First-principles data

We ran PBEsol on Ca₃NAs (space group P6₃/mmc) and found that its volume of the conventional unit cell (Z = 2) is 214.3 Å³.
When GeO₂ (space group C2/m) is calculated with SevenNet-l3i5 (machine-learned potential), the cell volume (Z = 8) is 271.4 Å³.
When PdSr₂O₃ (space group Immm) is calculated with PET-OMat-S+D3(BJ) (machine-learned potential), the conventional cell volume (12 atoms) is 180.7 Å³ and the volume per atom is 15.06 Å³.
When Ag2Pd2O7 (space group Pmmm) is calculated with r2SCAN, the volume of the unit cell is 305.4 Å³ and the number of atoms in the cell is 22.
When PtLa₂CaGe₂ (space group Pnma) is calculated with r2SCAN, the cell volume (24 atoms) is 630.7 Å³ and the volume per atom is 26.28 Å³.
When Al₈NiTa₂Ti (space group Pmm2) is calculated with r2SCAN, the cell volume is 181.8 Å³ and the number of atoms in the cell is 12.
We ran LDA on LiRbH₂I₄ (space group I222) and found that its conventional cell volume is 487.0 Å³ and its number of atoms in the cell is 16.
We ran MACE-MPA-0 (machine-learned potential) on ZnCu₂Sc₂ (space group Immm) and found that its unit cell volume (Z = 2) is 171.3 Å³ and its volume per atom is 17.13 Å³.
When Bi₂Cu₃KRb₂ (space group R3̄m) is calculated with MACE-MPA-0 (machine-learned potential), the volume of the unit cell (hexagonal axes, Z = 3) is 780.9 Å³ and the volume per atom is 32.54 Å³.
When CrPd₂O₄ (space group Fd3̄m) is calculated with PBE+U, the unit cell volume (56 atoms) is 682.1 Å³.
We ran r2SCAN on Ge₆SnSi₃C₆ (space group Pm) and found that its unit cell volume is 225.6 Å³ and its number of atoms in the cell is 16.
When Y₂Se₂HI (space group Pmm2) is calculated with MACE-MPA-0+D3(BJ) (machine-learned potential), the volume of the unit cell (Z = 1) is 149.6 Å³.
When TiCu6Al5 (space group Cmmm) is calculated with PET-MAD-S 1.6 (machine-learned potential) (remark: doubtful: it relaxed to a cell whose proportions differ from the given one's by over 8%), the volume of the conventional unit cell is 316.2 Å³ and the number of formula units Z is 2.
We ran PET-OMAD-S (machine-learned potential) on Zn₃MgS₂Se₂ (space group Fmm2) and found that its unit cell volume (32 atoms) is 690.9 Å³.
When GaBAs₂ (space group R3m) is calculated with PET-OMat-S (machine-learned potential), the unit cell volume (hexagonal axes, Z = 3) is 224.2 Å³ and the volume per atom is 18.68 Å³.
We ran r²SCAN+rVV10 on GeAs₂Se₅ (space group P1) and found that its volume of the unit cell is 421.8 Å³ and its number of formula units Z is 2.